Simulation summary

Compound & Space group & Case & Theory & Remark & Result \\
\hline
K2YPaS4 & P2/m & - & r2SCAN+rVV10 & - & nearest-neighbour bond length d(Y–S) 2.77 Å; nearest-neighbour bond length d(Pa–S) 2.79 Å; nearest-neighbour bond length d(K–S) 3.14 Å \\
ZnP$_3$O$_9$ & Cc & - & r2SCAN & - & C$_{11}$ 87.2 GPa; C$_{12}$ 26.3 GPa; C$_{13}$ 15.1 GPa; C$_{22}$ 85.7 GPa; C$_{23}$ 27.9 GPa; C$_{33}$ 65.7 GPa \\
Ni$_{1-x}$Pd$_x$ (x = 0.254) & Fm-3m & chemically disordered alloy & r2SCAN & - & average sphere-integrated spin moment magnitude per Ni atom 0.89 μ_B; average sphere-integrated spin moment magnitude per Pd atom 0.26 μ_B \\
K2NiF4-type Sr$_2$MnO$_4$ & - & at 300 K & r2SCAN+U & - & phonon thermal conductivity along the a axis 12 W/m-K; lattice thermal conductivity κ$_l$ in the b direction 12 W/m-K; c-axis lattice thermal conductivity 7.7 W/m-K \\
B on the shared Ge/Si sublattice at the interface of PtSi(110) with Si$_{0.5}$Ge$_{0.5}$(111) & - & 1.25×10¹⁴ per cm² & HSE06 & the Fermi level reaches a band edge; an idealized interface; the same calculation in r2SCAN failed its lab check & ΔSBH for electrons (doped − undoped) 0.01 eV \\
ordered GeSe$_{0.5}$S$_{0.5}$ & Pmc2$_1$ & - & r2SCAN & - & average electronic contribution to the dielectric constant 11.80; average total dielectric constant (electronic + ionic) 19.2; average polar phonon energy 29 meV; average phonon energy 20 meV \\
Mg$_4$ZnGa$_3$ & P4/mmm & - & r2SCAN & - & C$_{abs}$/V of a small sphere in water (400–700 nm) 11 μm²/μm³; C$_{abs}$/V of a small sphere in water (700–1350 nm) 0.58 μm²/μm³ \\
LaAg$_3$P$_2$S$_8$ & C2/c & As replacing S (AsS), site 8f at 0.13 0.05 0.02 & r2SCAN with HSE06 band edges & - & acceptor ionization energy (0/-) 1.40 eV; (0/-) defect level below the bottom of the conduction band 1.64 eV \\